Calculated properties

Crystal, Symmetry, Method, Remark, Result
rhombohedral CdSnS₃, R-3, MACE-MPA-0 (machine-learned potential), -, "cell volume V (hexagonal axes, Z = 6) 680.5 Å³"
trigonal RhBi₂, P31m, DFT-r2SCAN, -, cell volume V 233.7 Å³; number of atoms in the cell 9
Pd2Ge, Pnma, PET-OMat-S (machine-learned potential), doubtful: it relaxed to a cell whose proportions differ from the given one's by over 8%, cell volume V 186.0 Å³; number of formula units Z 4
orthorhombic Sr₂CrRuO₆, Cmc2₁, DFT-r2SCAN, -, cell volume V (Z = 4) 492.4 Å³
rhombohedral K₃Sc₃USe₈, R-3m, r2SCAN+rVV10, -, "cell volume V (hexagonal axes, Z = 3) 1255 Å³; volume per atom 27.88 Å³"
CuAu-I ordered InGaAs2, P-4m2, DFT-PBE, -, cell volume V 106.5 Å³; number of formula units Z 1
tetragonal CdHgSe₂, P-4m2, DFT-r2SCAN, -, cell volume V 117.3 Å³; number of formula units Z 1; volume per atom 29.32 Å³
tetragonal In₃GaBi₄, I-42m, DFT (LDA), -, cell volume V 556.2 Å³; number of formula units Z 2
tetragonal ZnZrRh, P4/nmm, DFT (LDA), -, cell volume V 93.34 Å³; number of atoms in the cell 6
orthorhombic TeO₂, P2₁2₁2₁, DFT-PBE, doubtful: it relaxed to a cell whose proportions differ from the given one's by over 8%, cell volume V (Z = 4) 188.7 Å³
LiPt7, Fm-3m, RPBE, -, cell volume V (Z = 4) 493.0 Å³
Hf3SiO8, Cmmm, DFT-PBEsol, -, cell volume V 237.9 Å³; number of formula units Z 2